Simulation summary

We ran LAK on FeLuO6Sr2 in Fm-3m, #225 (remark: other calculations of this phase find no net moment) and found that its total spin moment is 3.0 μB/formula unit.
When Al28C20Si in R3, #146 is calculated with r2SCAN, the total magnetic moment per formula unit is 0.00 μB.
When CaLa3Zn4 in P4/mmm is calculated with r2SCAN, the total magnetic moment per formula unit is 0.21 μB.
We ran r2SCAN on CaPdSr2 in Pnma, #62 and found that its total spin moment per formula unit is 0.00 μB.
We ran HISS on KMnSe2 in I-4m2, #119 (remark: doubtful: it relaxed to a cell whose proportions differ from the given one's by over 8%) and found that its total magnetic moment is 4.0 μB per formula unit.
When Co2Ge3Nb3W in Amm2, #38 is calculated with r2SCAN (remark: another spin order may be lower), the magnetic moment is 1.31 μB per formula unit.
We ran rVV10 on U4ReOsAl6 in P-3m1 (remark: doubtful: the cells may differ in a second way, such as a distortion that only some of them made, so their differences needn't come from the stated change; another spin order may be lower) and found that its magnetic moment per formula unit is 8.32 μB.
When AsPtTb in P42/mmc, #131 is calculated with PBEsol (remark: another spin order may be lower), the net magnetic moment is 5.92 μB per formula unit.
When BeC2Li2O6 in P1, #1 is calculated with r2SCAN, the total magnetic moment per formula unit is 0.00 μB.
When L21 AlNi2Zr is calculated with vdW-DF3-opt2, the magnetic moment is 0.00 μB/formula unit.
We ran PBE on AlCo8Nb3 in R3m, #160 and found that its magnetic moment is 2.12 μB per formula unit.
We ran r2SCAN on NiTi5Zn4 in P4/mmm, #123 and found that its magnetic moment is 2.94 μB/formula unit.
We ran HSE06 on Cu2F2O in Fddd, #70 (remark: the magnetic order is undecided) and found that its magnetic moment is 0.00 μB per formula unit.
We ran r2SCAN+rVV10 on LaVSb3 in Pbcm and found that its magnetic moment is 0.00 μB per formula unit.
We ran r2SCAN+D4 on AlGaS3 in Cc, #9 and found that its magnetic moment is 0.00 μB per formula unit.
We ran r2SCAN on BaGe2Mn2 in I4/mmm, #139 and found that its total spin moment per formula unit is 0.00 μB.
When AsLiV in P4/nmm, #129 is calculated with r2SCAN, the total spin moment is 0.00 μB/formula unit.
We ran LDA (VWN) on CoNi2Rh3 in R32, #155 (remark: another spin order may be lower) and found that its magnetic moment per formula unit is 5.04 μB.
When Sc3BO6 in Pnma is calculated with r2SCAN+rVV10, the total magnetic moment is 0.00 μB/formula unit.
When CoRu3 in Pmm2, #25 is calculated with r2SCAN (remark: another spin order may be lower), the magnetic moment is 1.09 μB/formula unit.
We ran r2SCAN on CsH2Tl in Cmcm, #63 and found that its magnetic moment is 0.00 μB/formula unit.
We ran r2SCAN+U+rVV10 on Cl5CuPdTl in C2/c, #15 and found that its net magnetic moment is 0.00 μB/formula unit.
When AuCsK3Sb in Cmcm, #63 is calculated with r2SCAN, the total magnetic moment per formula unit is 0.00 μB.
When HfMg2N2 in P-3m1, #164 is calculated with vdW-DF-cx, the magnetic moment is 0.00 μB/formula unit.